Computed values

BSi2P [I-42d]
functional: r2SCAN meta-GGA
lattice constant a: 4.962 Å
lattice constant c: 9.856 Å
density: 2.681 g/cm³
mean distance to the nearest neighbour: 2.083 Å
shortest distance from Si to its first shell of neighbours: 2.014 Å
longest distance from Si to its first shell of neighbours: 2.014 Å

rhombohedral YRh4Ga3 [R-3m, rhombohedral]
functional: r2SCAN meta-GGA
bulk modulus: 157 GPa